Simulation summary

With r²SCAN+rVV10, we obtain for W2S5 [R-3m] a net magnetization of 0.00 Bohr magnetons per atom. With r²SCAN, we obtain for V4CrSe8 [F-43m] a net magnetization of 0.77 Bohr magnetons per atom. With r²SCAN+U, we obtain for NiZnTl2F6 [P4/mmm] a net magnetization of 0.00 Bohr magnetons per atom. Calculations on NbZr4C5 [R-3m] with r²SCAN yield a net magnetization of 0.00 Bohr magnetons per atom. With r²SCAN+rVV10, we obtain for PaLiNaI6 [P-31c] a net magnetization of 0.00 Bohr magnetons per atom. With r²SCAN, we obtain for Pt6VSc [P4/mmm] a net magnetization of 0.00 Bohr magnetons per atom. Calculations on SrGe4O9 [P321] with HSE yield a net magnetization of 0.00 Bohr magnetons per atom. Calculations on Ba6Ni3O10 [Immm] with r²SCAN (remark: the magnetic order is undecided) yield a net magnetization of 0.13 Bohr magnetons per atom. Calculations on PtNb2Se6 [C2/m] with r²SCAN+rVV10 yield a net magnetization of 0.00 Bohr magnetons per atom. With r²SCAN, we obtain for HfRbON [Pbca] a net magnetization of 0.00 Bohr magnetons per atom. With r²SCAN+U, we obtain for Cu2Sr2TeO6Br2 [P21/c] a net magnetization of 0.00 Bohr magnetons per atom. Calculations on Co9AgCu2 [P-1] (P-1 order with 67% unlike pairs) with r²SCAN yield a net magnetization of 1.41 Bohr magnetons per atom. Calculations on RhNiCsCl6 [P-31m] (strained +4.5% in shear between [11-20] and [1-100]) with GGA-PBEsol yield a net magnetization of 0.19 Bohr magnetons per atom. Calculations on LiLaO(O2) [P21/c] with r²SCAN yield a net magnetization of 0.00 Bohr magnetons per atom. Calculations on ScOBr [R-3m] with r²SCAN+rVV10 yield a net magnetization of 0.00 Bohr magnetons per atom. With r²SCAN+rVV10, we obtain for 1T-Gd2CBr2 a net magnetization of 2.80 Bohr magnetons per atom. Calculations on MnCr2 [I4/mmm] with r²SCAN yield a net magnetization of 0.00 Bohr magnetons per atom. Calculations on V2YbRb3O8 [P-3m1] with r²SCAN yield a net magnetization of 0.07 Bohr magnetons per atom. With GGA-PBEsol, we obtain for Rh2SrO6 [P-31m] a net magnetization of 0.12 Bohr magnetons per atom. Calculations on Mn2LaGe2N [Cmmm] (ε_biax = +2% in the (001) plane) with HSE03 yield a net magnetization of 0.00 Bohr magnetons per atom. Calculations on PdYCa [C2/m] with r²SCAN yield a net magnetization of 0.04 Bohr magnetons per atom. Calculations on RuBiO4 [Cmcm] with r²SCAN yield a net magnetization of 0.00 Bohr magnetons per atom. Calculations on Hf2Nd2O7 pyrochlore with HSE (remark: 4f moments left out) yield a net magnetization of 0.00 Bohr magnetons per atom. With r²SCAN, we obtain for Ni15O16 [R-3m] (remark: the magnetic order is undecided) a net magnetization of 0.00 Bohr magnetons per atom. With r²SCAN, we obtain for Nb5Ta2Ti5 [C2/m] a net magnetization of 0.00 Bohr magnetons per atom. Calculations on Bi2Zr10CaSrN5 [Cmcm] with r²SCAN yield a net magnetization of 0.00 Bohr magnetons per atom. Calculations on V2Si [Pnma] with r²SCAN yield a net magnetization of 0.00 Bohr magnetons per atom. Calculations on Co2IrW [Cmcm] with r²SCAN yield a net magnetization of 0.38 Bohr magnetons per atom. Calculations on Mg2Cr3O8 [P63mc] with HSE (remark: the magnetic order is undecided) yield a net magnetization of 0.46 Bohr magnetons per atom. Calculations on BiZnTi4 [Cmmm] with r²SCAN yield a net magnetization of 0.00 Bohr magnetons per atom. With r²SCAN, we obtain for NiCoZr4As2 [Pm] a net magnetization of 0.00 Bohr magnetons per atom. Calculations on ordered Mn3Si0.5Ge0.5 [P4/mmm] with r²SCAN+rVV10 (remark: doubtful: the cells may be in different spin or electronic states, so their differences needn't come from the stated change) yield a net magnetization of 1.78 Bohr magnetons per atom.